Q: What does r2SCAN+rVV10 give for SSe2Zr [P2_1/m, #11]?
A: The constant-volume heat capacity at 50 K is 26.8 J/(mol K), the constant-volume heat capacity at 100 K is 59.6 J/(mol K), the constant-volume heat capacity at 200 K is 84.8 J/(mol K), the constant-volume heat capacity at 298 K is 92.4 J/(mol K), the constant-volume heat capacity at 600 K is 97.6 J/(mol K) and the constant-volume heat capacity at 1000 K is 99.2 J/(mol K).

Q: What does r2SCAN meta-GGA give for gallogermanate bromide sodalite (BrGa3Ge3Na4O12)?
A: The constant-volume heat capacity at 50 K is 94 J/(mol K), the constant-volume heat capacity at 100 K is 218 J/(mol K), the constant-volume heat capacity at 200 K is 361 J/(mol K), the constant-volume heat capacity at 298 K is 437 J/(mol K), the constant-volume heat capacity at 600 K is 527 J/(mol K) and the constant-volume heat capacity at 1000 K is 557 J/(mol K).

Task: estimate the r2SCAN+rVV10 result for CuGeS3 [P2_1/m, #11].
Answer: constant-volume heat capacity at 50 K 31.5 J/(mol K), constant-volume heat capacity at 100 K 64.0 J/(mol K), constant-volume heat capacity at 200 K 98.5 J/(mol K), constant-volume heat capacity at 298 K 111.5 J/(mol K), constant-volume heat capacity at 600 K 121.0 J/(mol K) and constant-volume heat capacity at 1000 K 123.5 J/(mol K)

Q: What does r2SCAN meta-GGA give for GeHfO4 [I4_1/amd, #141]?
A: The constant-volume heat capacity at 50 K is 13.8 J/(mol K), the constant-volume heat capacity at 100 K is 45.0 J/(mol K), the constant-volume heat capacity at 200 K is 86.4 J/(mol K), the constant-volume heat capacity at 298 K is 108.6 J/(mol K), the constant-volume heat capacity at 600 K is 135.6 J/(mol K) and the constant-volume heat capacity at 1000 K is 144.0 J/(mol K).